Computed values

Compound; Space group; System; Method; Computed band gap [eV]
Zn2SnS4; I-42m; -; HSE06 hybrid DFT; 2.82
C10H15N3O4; Pc; -; HSE06 hybrid DFT; 2.61
C24H28F10N2O6; P-1; -; r²SCAN+rVV10; 3.49
Sc4RuCo; I422; -; DFT-LDA; 0.00
In3Ga2As4Sb; Cm; (010) surface, 8.5 Å film; r2SCAN meta-GGA; 1.29
BaNiSn; Pnma; -; HSE06 hybrid DFT; 0.00
Zn2OSe; I-42d; -; HSE06 hybrid DFT; 1.76
HgGaBr; P3m1; -; HSE06 hybrid DFT; 0.69
Ge4Te5; R3m; non-spin-polarized; r²SCAN+rVV10; 0.00
Co2Ni2SnSi; Pmc21; superlattice with 1/1 periodicity; MS1; 0.00
Ba2YAg5S6; C2/m; -; HSE06 hybrid DFT; 2.09
YCo2P2; I4/mmm; biaxially strained by -1.6% in the (100) plane; r2SCAN meta-GGA; 0.00
GaVO4; I-4; -; DSH; 7.75
GaAlN2; R3m; -; DFT (PBEsol); 2.52
In2Au4BiSb; Amm2; superlattice with 1/1 periodicity; HSE06 hybrid DFT; 0.00
Cd7HgS8; P3m1; -; TM; 0.84